## Bi2InP2Tl3 (C2, monoclinic)
HSE results
unit cell volume: 525.2 Å³
number of atoms in the cell: 16

## AsLiTe2 (C2/m, monoclinic)
r2SCAN+rVV10 results
volume of the conventional unit cell (16 atoms): 447.8 Å³

## scandium ruthenium antimonide (ScRuSb) (Pnma, orthorhombic)
r2SCAN+rVV10 results
unit cell volume (12 atoms): 227.3 Å³

## Pb3S2Se (P-3m1)
r²SCAN results
volume of the conventional unit cell: 165.4 Å³
number of formula units Z: 1
volume per atom: 27.56 Å³